First-principles data

At the r2SCAN with HSE06 band edges level, tin on the terbium site in Tb3CuSnS7 in P63, hexagonal (in the growth that favours it most) shows a midgap formation energy of 0.57 eV. At the r2SCAN+rVV10 with HSE06 band edges level, Li_In in zinc-blende indium(III) phosphide (in the growth regime where the defect forms most readily) (remark: further charges may be stable) shows a midgap formation energy of 1.77 eV. At the r2SCAN with HSE06 band edges level, Cr_Bi in Bi2 O7 Sr2 in Imma (Wyckoff position 4b (0, 0, 0.5), chemical potentials fixed by the host's decomposition products) (remark: further charges may be stable) shows a midgap formation energy of 1.74 eV. At the r2SCAN+rVV10 with HSE06 band edges level, In_Cd in Cd2 Se1 Te1 in I-42d (in the growth regime where the defect forms most readily) shows a midgap formation energy of -0.21 eV. According to r2SCAN with HSE06 band edges, Fe_Mg in Mg3 Mo1 N4 in Pmn21 (Wyckoff position 4b (0.25, 0.33, 0.5), chemical potentials fixed by the host's decomposition products) has a midgap formation energy of 1.38 eV. At the r2SCAN+rVV10 with HSE06 band edges level, Te vacancy in MgCdTe2 in P3m1 (site 1a at 0 0 0.63, in the growth that favours it most) (remark: further charges may be stable) shows a midgap formation energy of 1.79 eV. According to r2SCAN+rVV10 with HSE06 band edges, V_Mg in In2 Mg2 Se5 in P-3m1 (in the growth regime where the defect forms most readily) has a midgap formation energy of 1.74 eV. At the r2SCAN+rVV10 with HSE06 band edges level, interstitial Ru in zinc-blende GaSb in F-43m (in the growth that favours it most) shows a midgap formation energy of 3.52 eV. At the r2SCAN+rVV10 with HSE06 band edges level, V_Te in Mg4 Se3 Te1 in R3m (in the growth regime where the defect forms most readily) shows a midgap formation energy of 1.16 eV. According to r2SCAN+rVV10 with HSE06 band edges, N_S in platinum(IV) sulfide in R-3m (in the growth regime where the defect forms most readily) has a midgap formation energy of 3.80 eV. At the r2SCAN+rVV10 with HSE06 band edges level, As_Al in Al1 As2 In1 in R3m (in the growth regime where the defect forms most readily) shows a midgap formation energy of 1.40 eV. According to r2SCAN with HSE06 band edges, Mg on Ga's site in GaAl3P4 in P-43m (in the growth that favours it most) has a midgap formation energy of 0.62 eV. At the r2SCAN with HSE06 band edges level, S_O in zinc selenite in Pnma (Wyckoff position 8d at (0.19, 0.08, 0.37), chemical potential limit that minimizes the defect formation energy) (remark: further charges may be stable) shows a midgap formation energy of 4.09 eV. According to r2SCAN with HSE06 band edges, interstitial H in CaGe2O5 in Pbam (in the growth that favours it most) has a midgap formation energy of 0.49 eV. At the r2SCAN+rVV10 with HSE06 band edges level, Nb_Hf in Hf1 Se3 Tl2 in P21/m (in the growth regime where the defect forms most readily) shows a midgap formation energy of 0.65 eV. At the r2SCAN+rVV10 with HSE06 band edges level, In_i in zinc-blende indium(III) arsenide (in the growth regime where the defect forms most readily) (remark: further charges may be stable) shows a midgap formation energy of 1.85 eV. At the r2SCAN with HSE06 band edges level, Mo on Al's site in Al2MoO6 in P42/mnm (in the growth that favours it most) (remark: further charges may be stable; Its formation energy is below zero at every Fermi level, so either the crystal takes up this defect in bulk, or a competing phase that would limit it isn't listed) shows a midgap formation energy of -2.49 eV. At the r2SCAN with HSE06 band edges level, V_O in H1 I1 Li2 O1 in Pnma (in the growth regime where the defect forms most readily) (remark: further charges may be stable) shows a midgap formation energy of 1.82 eV. At the r2SCAN with HSE06 band edges level, F_O in orthorhombic-I zirconium oxide (Wyckoff 8c, x = 0.13, y = 0.71, z = 0.37, in the chemical potential limit that most favors the defect) (remark: further charges may be stable) shows a midgap formation energy of -1.72 eV. According to r2SCAN+rVV10 with HSE06 band edges, In_Cd in Cd1 Cs2 Se8 Sn3 in P212121 (in the growth regime where the defect forms most readily) (remark: further charges may be stable) has a midgap formation energy of -0.29 eV. At the r2SCAN with HSE06 band edges level, Zr_Sc in Bi1 O4 Sc1 in Cmmm (in equilibrium with the host's decomposition products) (remark: further charges may be stable) shows a midgap formation energy of -0.63 eV. According to r2SCAN with HSE06 band edges, Ca vacancy in CaMg3SiN4 in I41/a (in the growth that favours it most) (remark: further charges may be stable) has a midgap formation energy of 2.31 eV. At the r2SCAN+rVV10 with HSE06 band edges level, Mg_As in arsenic(III) selenide in C2/m (4i site, fractional coordinates 0.3, 0, 0.86, growth regime where this defect forms most readily) shows a midgap formation energy of 0.02 eV. At the r2SCAN+rVV10 with HSE06 band edges level, F_O in platinum(IV) oxide in P63mc (Wyckoff position 2a at (0, 0, 0.11), chemical potentials set by the host's decomposition phases) shows a midgap formation energy of 1.37 eV.